DFT results

Formula & Space group & System & Functional & Remark & Result \\
\hline
double perovskite NaNd2IrO6 & - & - & r2SCAN & - & maximum phonon wavenumber 685 cm^-1; arithmetic mean of the phonon frequencies 319 cm^-1; Debye temperature from the first moment of the phonon density of states 612 K; maximum phonon gap width Δω_max 40 cm^-1; vibrational zero-point energy 59.3 meV atom⁻¹; specific heat capacity at constant volume c_V (T = 298 K) 0.333 J/g·K \\
V5B2HS & I4/mcm & - & r2SCAN & - & density 5.94 g/cm³; atomization energy per atom 5.33 eV atom⁻¹; N(E_F) 0.507 per eV per atom \\
C14H15N3O4S & P-1 & - & r2SCAN+rVV10 & - & E above hull 277 meV atom⁻¹; atomization energy per atom 4.83 eV atom⁻¹; density 1.56 g/cm³ \\
β-platinum dioxide & Pnnm & evaluated at temperature T = 600 K & r2SCAN & - & v_median of heat carriers along the axis of smallest κ 2.5 km/s; median heat-carrier lifetime in the least thermally conductive direction 20 ps \\
SrFe2AsP & I4mm & - & r2SCAN & - & single-crystal elastic constant C11 137 GPa; single-crystal elastic constant C12 30.2 GPa; single-crystal elastic constant C13 40.0 GPa; single-crystal elastic constant C33 85.5 GPa; single-crystal elastic constant C44 31.8 GPa; single-crystal elastic constant C66 52.1 GPa \\
Cs2HfBr5I & I4mm & - & r2SCAN+rVV10 & - & density 4.923 g/cm³; mean nearest-neighbor separation 2.911 Å; unit-cell parameter a 7.747 Å; length of lattice vector c 10.91 Å; avg. NN distance at the Cs site (14 neighbors) 3.992 Å \\
Ta3Mo & P4/nmm & - & r2SCAN & - & calculated bandgap 0.00 eV \\
Gd5O4(SeO3)2Br3 & C2/m & - & r2SCAN & - & mean vibrational wavenumber of the Gd sublattice 131 cm^-1; mean vibrational wavenumber of the Se sublattice 259 cm^-1; mean vibrational wavenumber of the Br sublattice 94 cm^-1; mean vibrational wavenumber of the O sublattice 414 cm^-1 \\
Ba3Bi2Se6 & C2/m & - & r2SCAN+rVV10 shifted to the HSE06 gap & - & calculated excess of the optical onset over the energy gap 0.71 eV; absorption threshold for vertical transitions at α = 10 μm⁻¹ 2.60 eV; coefficient of direct absorption for 589 nm light 1.7 per μm; limiting efficiency of a 0.5-micrometre-thick solar cell based on the direct absorption spectrum 16.9 % \\
MgPtSbO6 & P-31c & - & r2SCAN & - & 2p orbital population per O atom (occupied states) 5.0; centroid of the occupied O 2p PDOS (E_F = 0) -3.24 eV \\
Ti4In3 & P6/mmm & - & r2SCAN & - & g(E_F) 0.45 per eV per atom \\
Sr2NiHfO6 & Fm-3m & - & r2SCAN+U & - & energy separation between the two highest valence bands 0.00 eV \\
NiCu2 & P-3m1 & +2.25% uniaxial strain along [11-20] & PBEsol & - & wavenumber of the lowest-lying optical phonon at the Brillouin zone centre (negative if imaginary) 107.2 cm^-1 \\
thorium heptaphosphide & P2_12_12_1 & - & r2SCAN & metallic, and in good metals electrons carry most of the heat & bulk/shear modulus ratio 1.81; longitudinal elastic wave velocity (v_l) 5.51 km/s; transverse speed of sound 3.11 km/s; average sound velocity 3.46 km/s; θ_D 385 K; minimum lattice thermal conductivity κ_min 0.91 W m⁻¹ K⁻¹ \\
VCoGe & F-43m & - & PET-OMat-S (machine-learned potential) & without LO-TO splitting & highest-frequency Γ mode without LO–TO splitting 282 cm^-1 \\
HfPt4Zn2In & P4/mmm & - & r2SCAN & - & σ_abs/V for a small spherical nanoparticle in water at λ = 400–700 nm 15 μm²/μm³; σ_abs/V for a small spherical nanoparticle in water at λ = 700–1350 nm 6.5 μm²/μm³ \\
LiAgGaBr5 & C2/c & - & r2SCAN+rVV10 & - & 4d orbital population per Ag atom (occupied states) 9.9; centroid of the occupied Ag 4d PDOS (E_VBM = 0) -1.82 eV; 4s orbital population per Ga atom (occupied states) 1.0; centroid of the occupied Ga 4s PDOS (E_VBM = 0) -7.69 eV; 4p orbital population per Ga atom (occupied states) 1.6; 4p orbital population per Br atom (occupied states) 5.4 \\
La2O2(O2) & C2/m & - & r2SCAN & - & static dielectric constant 16.0 \\
BaSrMgSbP & Cmc2_1 & (130) slab, top layer Sr, then Mg & r2SCAN+rVV10 & - & surface energy σ 0.70 J/m2 \\
RbLiCrO4 & P6_3 & - & PBEsol & - & formation energy per atom -2.08 eV atom⁻¹ \\
Ba2PbO3 & P-1 & - & HSE06 & - & calculated bandgap 3.63 eV \\
NiAl12 & Im-3 & - & r2SCAN & - & formation energy per atom -0.04 eV atom⁻¹ \\
Zn8Se7S & F-43m & point defect N(S) & r2SCAN with HSE06 band edges & - & ε(0/1-) − E_v 0.12 eV; E_c − ε(0/1-) 2.35 eV \\
CaRhGeSi2 & I4mm & - & PET-OMat-S (machine-learned potential) & - & wavenumber of the lowest-lying optical phonon at the Brillouin zone centre (negative if imaginary) 112.2 cm^-1 \\